At the r2SCAN+rVV10 level, amorphous Si0.66Zr0.19La0.15O1.15N0.52 (remark: a learned potential made the glass) shows an electronic dielectric constant εel of 3.61 and an ε_static of 11.3. According to r2SCAN+rVV10, amorphous SiO2-Al2O3 (molar ratio 93:7) (remark: a learned potential made the glass; the cells have voids) has an electronic dielectric constant εel of 2.18 and an ε_static of 4.11. According to r2SCAN+rVV10, amorphous SiO2–Y2O3–ZrO2 (65.9 mol% SiO2, 15.6 mol% Y2O3, 18.5 mol% ZrO2) (remark: a learned potential made the glass) has an electronic dielectric constant εel of 2.99 and an ε_static of 9.57. According to r2SCAN+rVV10, amorphous Bi2O3–Al2O3–TeO2 (24 mol% Bi2O3, 13 mol% Al2O3, 63 mol% TeO2) (remark: a learned potential made the glass) has an electronic dielectric constant εel of 4.40 and an ε_static of 22.2. At the r2SCAN+rVV10 level, amorphous Hf59Al41 oxynitride with 46% N (remark: a learned potential made the glass) shows an electronic dielectric constant εel of 4.94 and an ε_static of 19.4. According to r2SCAN+rVV10, amorphous Ta2O5–Bi2O3–HfO2–TiO2 (35.1 mol% Ta2O5, 14.2 mol% Bi2O3, 26.9 mol% HfO2, 23.9 mol% TiO2) (remark: a learned potential made the glass) has an electronic dielectric constant εel of 4.66 and an ε_static of 27.6. According to r2SCAN+rVV10, amorphous HfO2–Ta2O5–TeO2 (45.2 mol% HfO2, 13 mol% Ta2O5, 41.8 mol% TeO2) (remark: a learned potential made the glass) has an electronic dielectric constant εel of 4.28 and an ε_static of 18.1. At the r2SCAN+rVV10 level, amorphous Si0.72Y0.28O1.59N0.18 (remark: a learned potential made the glass) shows an electronic dielectric constant εel of 2.89 and an ε_static of 8.63. According to r2SCAN+rVV10, amorphous Al2O3–SiO2–B2O3–ZrO2 (36.1 mol% Al2O3, 36.1 mol% SiO2, 14.3 mol% B2O3, 13.5 mol% ZrO2) (remark: a learned potential made the glass) has an electronic dielectric constant εel of 2.62 and an ε_static of 6.71. According to r2SCAN+rVV10, amorphous Al2O3-MgO-ZrO2 (molar ratio 66.7:23.3:10) (remark: a learned potential made the glass) has an electronic dielectric constant εel of 2.91 and an ε_static of 9.36. According to r2SCAN+rVV10, amorphous TiO2-ZrO2 (molar ratio 62:38) (remark: a learned potential made the glass) has an electronic dielectric constant εel of 5.37 and an ε_static of 29.0. At the r2SCAN+rVV10 level, amorphous Ti46Ge33Ta21 oxide (remark: a learned potential made the glass) shows an electronic dielectric constant εel of 4.07 and an ε_static of 14.9. According to r2SCAN+rVV10, amorphous Se47Te22Si18Ge13 (remark: a learned potential made the glass) has an electronic dielectric constant εel of 7.11 and an ε_static of 12.2. At the r2SCAN+rVV10 level, amorphous Hf0.78Y0.22O1.09N0.54 (remark: a learned potential made the glass) shows an electronic dielectric constant εel of 5.31 and an ε_static of 24.0. According to r2SCAN+rVV10, amorphous ZnO-Ga2O3-In2O3 (molar ratio 83:8.8:8.2) (remark: a learned potential made the glass) has an electronic dielectric constant εel of 4.19 and an ε_static of 13.6. At the r2SCAN+rVV10 level, amorphous B2O3–MgO (36.1 mol% B2O3, 63.9 mol% MgO) (remark: a learned potential made the glass) shows an electronic dielectric constant εel of 2.52 and an ε_static of 7.48.